Computed values

[PBEsol+DMFT at 600 K with a fixed double counting, paramagnetic] ScFeP (space group Pnma): calculated paramagnetic-phase band gap from dynamical mean-field theory = 0.0 eV, mass renormalisation factor within DMFT = 2.93, electronic specific heat coefficient γ per formula unit from dynamical mean-field theory = 33.1 mJ/(mol K²), maximum instantaneous local moment along a single axis (DMFT) = 2.11 Bohr magnetons, largest long-lived local moment of the paramagnet along a single axis from dynamical mean-field theory = 1.39 Bohr magnetons
[r2SCAN+rVV10] BaSrAsBr (space group R3m): number of 4p electrons per bromine atom in filled states = 5.8, Br 4p-band center vs. VBM (occupied states) = -4.30 eV
[PBEsol+DMFT at 600 K with a fixed double counting, paramagnetic] Tc3MnRu3B3 (space group P63mc), double counting: fixed, kelvin: 600: calculated paramagnetic-phase band gap from dynamical mean-field theory = 0.0 eV, mass renormalisation factor within DMFT = 1.40, electronic specific heat coefficient γ per formula unit from dynamical mean-field theory = 37.2 mJ/(mol K²), largest long-lived local moment of the paramagnet along a single axis from dynamical mean-field theory = 1.00 Bohr magnetons, maximum instantaneous local moment along a single axis (DMFT) = 2.21 Bohr magnetons
[r2SCAN+U] Li3Co4O8 (space group R-3m): atomic volume = 8.6 Å³/atom
[vdW-DF-cx] 4Hc-TaSe2 (space group P63mc): density of electronic states g(E) within roughly 0.4 eV on either side of the Fermi level = 0.673 states/eV per atom
[r2SCAN meta-GGA] Nb4NiBi2 (space group I4/mcm): Fermi-level DOS projected onto Nb 4d orbitals (per eV per Nb atom) = 1.12, Fermi-level DOS projected onto Ni 3d orbitals (per eV per Ni atom) = 0.99, Fermi-level DOS projected onto Bi 6s orbitals (per eV per Bi atom) = 0.012, Fermi-level DOS projected onto Bi 6p orbitals (per eV per Bi atom) = 0.19
[r2SCAN+rVV10] Ba6BiI5 (space group C2/m): average Bader charge of Ba = 1.20 e, average Bader charge of Bi = -1.94 e, average Bader charge of I = -1.05 e
[EAM (force field)] Co2PtNi (space group Amm2), biaxial ε∥ = -1.5%, (100) plane: atomic volume = 11.4 Å³/atom